DFT results

HfTaNbCu [F-43m] by HSE06 hybrid DFT -> formation energy 0.16 eV/atom
Al5Cu(101) surface [P4/mmm, #123], 10.9 Å slab by vdW-DF3-opt2 -> work function 4.34 eV
CuIr3Mg4 [I4/mmm, #139] by r2SCAN meta-GGA -> volume 14.8 Å³/atom
Sc2MgRh4Al [P4/mmm] by r2SCAN meta-GGA -> resistivity times mean free path along worst axis 15.4 ×10⁻¹⁶ Ω m²